First-principles data

According to HSE06, CdHg<sub>2</sub>Zn<sub>2</sub>Se<sub>5</sub> in R3m has a calculated VBM–CBM gap of 0.68 eV.